crystal & symmetry & method & result \\
\hline
PdSiSe & Pca2$_{1}$ & DFT-r2SCAN & energy above the convex hull 137 meV/atom; cohesive energy E$_{c}$ 4.23 eV atom⁻¹; mass per unit volume 6.61 g/cm³ \\
CsAg$_{2}$CuS$_{2}$ & C2/m & r²SCAN+rVV10 & energy above the convex hull 30 meV/atom; cohesive energy E$_{c}$ 3.43 eV atom⁻¹; mass per unit volume 4.66 g/cm³ \\
CuMgPt2O6 & Cmmm & r²SCAN+U & energy above the convex hull 0.0 meV/atom; mass per unit volume 8.79 g/cm³; formation energy with SOC -1.260 eV atom⁻¹ \\
MnMoSe$_{4}$ & Cm & r²SCAN+rVV10 & energy above the convex hull 158 meV/atom; cohesive energy E$_{c}$ 3.94 eV atom⁻¹; mass per unit volume 6.16 g/cm³ \\